Simulation summary

C37H28O4 in I-4, no. 82 by r2SCAN+rVV10 -> cell volume per atom 10.2 Å³ per atom
Br5Ca6Cl7 in Amm2, no. 38 by r2SCAN+rVV10 shifted to the HSE06 gap -> refractive index at 589 nm for light polarized along a 1.74, refractive index for 589 nm light polarised parallel to the b-axis 1.69, index of refraction for c-polarized light (589 nm) 1.73
CoLuMnSi2 in P4/nmm, no. 129, double counting: fixed, bands: pbesol, kelvin: 600 by PBEsol+DMFT at 600 K with a fixed double counting, paramagnetic -> DMFT bandgap E_g in the PM phase 0.0 eV, maximum persistent local moment μ_loc (one Cartesian component, paramagnetic DMFT) 1.73 μB, maximum DMFT instantaneous local moment √⟨m_z²⟩ 2.49 μB
Co8MgSc3 in R3m, no. 160 by r2SCAN -> maximum local magnetic moment 1.73 μB, net magnetization 0.71 T, absolute DOS spin polarization at E_F 59 %, energy advantage of parallel spin alignment over the best alternative arrangement 68 meV per magnetic atom
MoV2 in I4/mmm, no. 139 by r2SCAN -> real part of the dielectric function at 633 nm -1.6, ε″(633 nm) 29
N2SnU2 in I4/mmm, no. 139 by r2SCAN -> electronic density of states N(E_F) with SO coupling 0.75 per eV per atom
potassium hexachloromanganate(IV) (K2MnCl6) in Fm-3m, no. 225 by r2SCAN+U and HSE06 -> static dielectric constant κ 7.2
C4H12CdI2N4S4 in Fdd2, no. 43 by r2SCAN+D3(BJ) -> conduction-band effective mass 1.97 m₀
Zr2GeSiTe2 in P-4m2 by r2SCAN -> plasma frequency 3.4 eV, square root of the mean-square Fermi velocity 0.70 ×10⁶ m/s, N(E_F) for both spins 0.22 per eV per atom, Eliashberg coupling constant λ 0.19, transport electron-phonon coupling constant 0.21, phonon energy at which the cumulative transport electron-phonon coupling reaches half its total 24 meV
lead telluride (PbTe) in P63/mmc, no. 194, holes in the valence band by HSE06 with spin–orbit coupling -> peak relaxation-time-normalized power factor at 600 K 84 ×10¹⁰ W/(m K² s), peak relaxation-time-normalized power factor at 900 K 130 ×10¹⁰ W/(m K² s)
IrScY in C2/m, no. 12 by r2SCAN -> hyperbolic spectral bandwidth Δ(ħω) 0.00 eV, mean ε2 over 800–2500 nm (interband only, no Drude term) 28
high-temperature La2O6W by r2SCAN -> ferroelectric switching barrier (upper bound) 58.2 meV atom⁻¹, potential-well depth of the polar phase (upper limit) 58.2 meV atom⁻¹, energy difference ΔE (non-polar reference minus polar structure) 58.2 meV atom⁻¹